First-principles data

Crystal & Space group & Theory & Result & observed \\
\hline
La3PdAg2 & Cmmm & r²SCAN & energy above the hull (EAH) 28 meV per atom; cohesive energy 4.04 eV atom⁻¹; DOS at the Fermi level 0.86 per eV per atom; unrenormalized Sommerfeld coefficient γ0 12.12 mJ/(mol K²); mass per unit volume 7.70 g cm⁻³ & - \\
Cs2Cu3FeF12 & C2/m & r2SCAN+U & energy above the hull (EAH) 0.0 meV per atom; DOS at the Fermi level 0.10 per eV per atom; unrenormalized Sommerfeld coefficient γ0 4.3 mJ/(mol K²); mass per unit volume 4.49 g cm⁻³ & - \\
Ta₃VRu₄ & Pmmm & r²SCAN & energy above the hull (EAH) 61 meV per atom; cohesive energy 7.07 eV atom⁻¹; DOS at the Fermi level 0.66 per eV per atom; unrenormalized Sommerfeld coefficient γ0 12.56 mJ/(mol K²); mass per unit volume 13.52 g cm⁻³; E_form (SOC) -0.358 eV atom⁻¹ & - \\
TiMo₂C₂ & C2/c & r²SCAN & energy above the hull (EAH) 105 meV per atom; cohesive energy 6.64 eV atom⁻¹; DOS at the Fermi level 0.42 per eV per atom; unrenormalized Sommerfeld coefficient γ0 4.95 mJ/(mol K²); mass per unit volume 7.49 g cm⁻³ & - \\
GdSbSe & P4/nmm & r2SCAN+rVV10 & energy above the hull (EAH) 0.0 meV per atom; cohesive energy 4.83 eV atom⁻¹; DOS at the Fermi level 0.017 per eV per atom; unrenormalized Sommerfeld coefficient γ0 0.12 mJ/(mol K²); mass per unit volume 7.77 g cm⁻³; E_form (SOC) -1.565 eV atom⁻¹ & - \\
Ca₂AgSb & P4/mmm & r2SCAN+rVV10 & energy above the hull (EAH) 137 meV per atom; cohesive energy 3.33 eV atom⁻¹; DOS at the Fermi level 0.26 per eV per atom; unrenormalized Sommerfeld coefficient γ0 2.48 mJ/(mol K²); mass per unit volume 4.93 g cm⁻³; E_form (SOC) -0.732 eV atom⁻¹ & - \\
Ba₅As₂ & C2/c & r2SCAN+rVV10 & energy above the hull (EAH) 31 meV per atom; cohesive energy 3.42 eV atom⁻¹; DOS at the Fermi level 0.50 per eV per atom; unrenormalized Sommerfeld coefficient γ0 8.33 mJ/(mol K²); mass per unit volume 4.73 g cm⁻³ & - \\
PdPt₆Sb₂ & Immm & r²SCAN & energy above the hull (EAH) 115 meV per atom; cohesive energy 4.95 eV atom⁻¹; DOS at the Fermi level 0.56 per eV per atom; unrenormalized Sommerfeld coefficient γ0 11.79 mJ/(mol K²); mass per unit volume 16.11 g cm⁻³; E_form (SOC) -0.104 eV atom⁻¹ & - \\
CaCu₄In₈ & I4/mmm & r²SCAN & energy above the hull (EAH) 98 meV per atom; cohesive energy 2.93 eV atom⁻¹; DOS at the Fermi level 0.31 per eV per atom; unrenormalized Sommerfeld coefficient γ0 9.5 mJ/(mol K²); mass per unit volume 7.72 g cm⁻³ & - \\
La2Ir2Cu & Immm & r²SCAN & energy above the hull (EAH) 32 meV per atom; cohesive energy 5.82 eV atom⁻¹; DOS at the Fermi level 0.56 per eV per atom; unrenormalized Sommerfeld coefficient γ0 6.65 mJ/(mol K²); mass per unit volume 11.27 g cm⁻³; E_form (SOC) -0.601 eV atom⁻¹ & - \\
BaOs4Sb12 & Im-3 & r²SCAN & energy above the hull (EAH) 0.0 meV per atom; cohesive energy 4.06 eV atom⁻¹; DOS at the Fermi level 0.75 per eV per atom; unrenormalized Sommerfeld coefficient γ0 30.1 mJ/(mol K²); mass per unit volume 9.43 g cm⁻³; E_form (SOC) -0.230 eV atom⁻¹ & Sommerfeld coefficient 46.1 mJ/(mol K²) (filled skutterudite, C/T extrapolated to 0 K) \\
K₃Cu₂CrCl₉ & P-3m1 & r2SCAN+U & energy above the hull (EAH) 27 meV per atom; DOS at the Fermi level 0.16 per eV per atom; unrenormalized Sommerfeld coefficient γ0 5.7 mJ/(mol K²); mass per unit volume 2.97 g cm⁻³ & - \\